DFT results

TiPtTe4 (space group P-3m1); r2SCAN+D3(BJ); cell volume (6 atoms): 159.0 Å³
Cu3SbS3 (space group R3c, no. 161); PBEsol; unit cell volume (hexagonal axes, 42 atoms): 754.2 Å³
Ti3SiO8 (space group C222, no. 21); PET-MAD-S 1.6 (machine-learned potential); unit cell volume: 254.2 Å³; number of formula units Z: 2
Ti2WSi6 (space group C222, no. 21); r2SCAN; unit cell volume: 246.4 Å³; number of formula units Z: 2
LiPr2Se3H (space group Immm); MACE-MPA-0 (machine-learned potential); volume of the conventional unit cell: 303.1 Å³; number of atoms in the cell: 14
CoGe (space group Pnma, no. 62); r2SCAN; cell volume: 104.4 Å³; number of formula units Z: 4
Zn15PtTi16O48 (space group P1, no. 1); r2SCANh; volume of the conventional unit cell: 828.0 Å³; number of atoms in the cell: 80
Ba3Hf2TiO9 (space group P-3m1, no. 164); MACE-MPA-0 (machine-learned potential); unit cell volume (Z = 1): 213.9 Å³
alpha-Ti; r2SCAN; cell volume: 34.61 Å³; number of atoms in the cell: 2
MgWO4 (space group I4_1/a, no. 88); LDA; conventional cell volume: 248.1 Å³; number of atoms in the cell: 24; volume per atom: 10.34 Å³
MoPdSe4 (space group P2_1/c, no. 14); HISS; unit cell volume: 237.3 Å³; number of formula units Z: 2; volume per atom: 19.78 Å³
KTlO (space group C2/m, no. 12); PBEsol; volume of the unit cell: 275.8 Å³; number of atoms in the cell: 12
Pt3Ag (space group C2/m, no. 12); EAM (force field); unit-cell volume (Z = 2): 122.2 Å³
In2Al3As3Sb2 (space group Imm2, no. 44); PET-OMat-S (machine-learned potential); unit-cell volume: 567.6 Å³; number of formula units Z: 2
Au2In2S3Te (space group C2, no. 5); SG4; unit cell volume: 399.5 Å³; number of formula units Z: 2
RaFe2AsP (space group I4mm, no. 107); PBE; unit cell volume: 196.9 Å³; number of formula units Z: 2; volume per atom: 19.69 Å³
NbIn5Al (space group P-62m); r2SCAN; volume of the unit cell (21 atoms): 495.4 Å³
TiMoGe4 (space group P2/c, no. 13); MACE-MPA-0 (machine-learned potential); volume of the unit cell (12 atoms): 189.3 Å³
Nb3Mn2Si3 (space group Cmcm, no. 63); r2SCAN; unit cell volume (Z = 4): 466.9 Å³; volume per atom: 14.59 Å³
Ag2ZnSiTe4 (space group I-4, no. 82); PET-OMat-S (machine-learned potential); volume of the conventional unit cell (Z = 2): 491.6 Å³; volume per atom: 30.72 Å³
Cs2NaCeCl6 (space group Fm-3m, no. 225); r2SCAN+U; cell volume: 1318 Å³; number of atoms in the cell: 40; volume per atom: 32.94 Å³
SrZn3Ga (space group I4mm, no. 107); GAM; cell volume V: 219.6 Å³; number of formula units Z: 2; volume per atom: 21.96 Å³
NiSi (space group Pmmn); LDA; cell volume: 44.14 Å³; number of formula units Z: 2; volume per atom: 11.03 Å³
TiNiCu (space group I4mm, no. 107); r2SCAN+rVV10; conventional cell volume: 75.00 Å³; number of formula units Z: 2
Li2TaNbO6 (space group R3, no. 146); WC; conventional cell volume (hexagonal axes): 318.0 Å³; number of formula units Z: 3
Sr16WSi7O32 (space group P1, no. 1); r2SCAN0; conventional cell volume (56 atoms): 788.5 Å³
MnFe4Pt2Co3 (space group Pm); PBE; cell volume V: 126.7 Å³; number of atoms in the cell: 10
NaPbLaRh6B7N7Te12 (space group P3, no. 143); r2SCAN+rVV10; volume of the unit cell (35 atoms): 707.0 Å³
MgB2N2 (space group R-3m, no. 166); r2SCAN; cell volume V (hexagonal axes): 108.3 Å³; number of atoms in the cell: 15
Cd4Sb2O (space group I4/mmm, no. 139); r2SCAN; conventional cell volume: 321.5 Å³; number of formula units Z: 2; volume per atom: 22.96 Å³
MnPt6In (space group P4/mmm, no. 123); PBEsol; unit cell volume: 121.6 Å³; number of atoms in the cell: 8
CsZnAlSe3 (space group P222_1, no. 17); r2SCAN; volume of the unit cell: 329.8 Å³; number of atoms in the cell: 12